First-principles data

crystal	space group	case	functional	VBM depth below vacuum [eV]
Cs$_{3}$AlTe$_{3}$ (10$\bar{1}$)	P2$_{1}$/c, #14	top layer Te, then Cs, Cs, Cs and Al, from the bulk band edges	r²SCAN+rVV10	3.85